[r2SCAN meta-GGA] alpha-Ti3AlC2, dilute solid solution of silver: solution energy of Ag relative to its pure element = 0.58 eV, Ag dissolution enthalpy under solute-saturated conditions = 0.58 eV, Ag-induced volume change per dopant atom = 2.3 Å^3